First-principles data

crystal & symmetry & case & method & remark & result \\
\hline
orthorhombic Ag3Al5 & Amm2, No. 38 & - & r²SCAN & - & (ρλ)_max (worst transport axis) 13.4 ×10⁻¹⁶ Ω m² \\
orthorhombic ZrTaN3 & Pnma, No. 62 & In substituting for Zr & r2SCAN, against HSE06's band edges & - & donor energy level below the bottom of the conduction band 0.34 eV; ionisation energy of the defect's deepest level with respect to the closer band edge 0.12 eV; EA − EV for In 0.12 eV \\
triclinic MnAuBr4 & P-1, No. 2 & - & r2SCAN+U+rVV10 & - & shortest Au–Br bond length 2.47 Å; shortest Mn–Br bond length 2.56 Å \\
Fe3GeO4 & I-42m & - & r²SCAN & not the ground state & density of states within about 0.2 eV of the Fermi energy 0.359 states/eV per atom; spin polarization around the Fermi energy -100 %; maximum site-projected spin moment 3.609 μ_B \\
tetragonal LiNbWO6 & P-421m, No. 113 & - & r²SCAN & - & cohesive energy including spin-orbit coupling 6.20 eV atom⁻¹ \\
VCu3 & Pm-3m & - & rVV10 & - & density of states within about 0.2 eV of the Fermi energy 0.704 states/eV per atom; mean carrier speed at the Fermi energy 3.473 10⁵ m/s; spin polarization around the Fermi energy -7.36 %; maximum site-projected spin moment 2.148 μ_B \\
tetragonal Ba2CaWO6 & I4/m, No. 87 & Tm substituting for Ca & r2SCAN with HSE06 band edges & further charges may be stable; 4f levels left out & donor level (0/+) above Ev 3.97 eV; donor level (0/+) below Ec 0.36 eV \\
cubic Ba2YSnO6 & Fm-3m, No. 225 & 119Sn Mössbauer effect & r²SCAN & - & tin isomer shift referenced to SnO2 or CaSnO3 0.06 mm/s; Mössbauer quadrupole splitting of tin 0.00 mm/s \\
Ba2Rh3PdBi4 & P-4m2 & - & r2SCAN+rVV10 & - & g(EF) 0.63 per eV per atom \\
RbK3Mg2Sn2 & Pm & - & r²SCAN & - & calculated band gap Eg 0.39 eV \\
monoclinic Ba3Sn2N2 & P21/m, No. 11 & - & r²SCAN & - & r2SCAN-calculated λ × mean-squared phonon energy 141 meV²; Allen-Dynes logarithmic average frequency ωln calculated with the r2SCAN functional 14.8 meV \\
monoclinic Al3BN2Sb2 & Pm, No. 6 & on the lattice of Ga3BN2Sb2 & r2SCAN+D3(BJ) & - & average nearest-neighbour interatomic distance 1.991 Å; mean distance between the Al site and its first-shell neighbors 1.951 Å \\
orthorhombic LiPaZrSe4 & Imma, No. 74 & - & r2SCAN+rVV10 & - & n(Pa 6d) per atom summed over filled states 2.5; n(Pa 5f) per atom summed over filled states 1.8; occupied Pa 5f band center relative to the Fermi level -1.26 eV; n(Zr 4d) per atom summed over filled states 2.8; n(Se 4p) per atom summed over filled states 4.6; occupied Se 4p band center relative to the Fermi level -3.71 eV \\
tetragonal CrNi3Pd12 & P4/mmm, No. 123 & - & r2SCAN+SOC & - & magnetization due to electron spin 0.15 T \\
monoclinic Ba2Ca2Bi3 & C2/m, No. 12 & - & r2SCAN shifted to the HSE06 gap+SOC & - & calculated E_onset − Eg 0.12 eV; direct optical absorption onset E_onset at 10 μm⁻¹ 1.47 eV; absorption coefficient at 589 nm from direct transitions 26 per μm; limiting efficiency of a 0.5-micrometre-thick solar cell based on the direct absorption spectrum 18.7 % \\
tetragonal InGaSb2(100) [zincblende (110)] covered by C40 TaGe2(0001) & - & - & r2SCAN+rVV10 & this method failed a lab check: work of separation & work of separation 1.21 J/m2 \\